{"formula": "Ru2RhAl3", "sg": "Cmmm", "xc": "r2SCAN", "energy above hull [meV/atom]": 7, "cohesive energy [eV/atom]": 5.70, "states at Fermi level [per eV per atom]": 0.61, "unenhanced Sommerfeld coefficient [mJ/(mol K²)]": 8.70, "density [g/cm³]": 8.08}
{"formula": "Zn10Rh18NiB8", "sg": "P4/mbm, No. 127", "xc": "r2SCAN", "energy above hull [meV/atom]": 26, "cohesive energy [eV/atom]": 4.95, "states at Fermi level [per eV per atom]": 0.28, "unenhanced Sommerfeld coefficient [mJ/(mol K²)]": 24.8, "density [g/cm³]": 9.87}
{"formula": "In2Cu2La", "sg": "C2/m, No. 12", "xc": "r2SCAN", "energy above hull [meV/atom]": 25, "cohesive energy [eV/atom]": 3.68, "states at Fermi level [per eV per atom]": 0.52, "unenhanced Sommerfeld coefficient [mJ/(mol K²)]": 6.10, "density [g/cm³]": 7.61}
{"formula": "Y2AlGe2", "sg": "Immm", "xc": "r2SCAN", "energy above hull [meV/atom]": 5, "cohesive energy [eV/atom]": 4.74, "states at Fermi level [per eV per atom]": 0.50, "unenhanced Sommerfeld coefficient [mJ/(mol K²)]": 5.85, "density [g/cm³]": 5.44}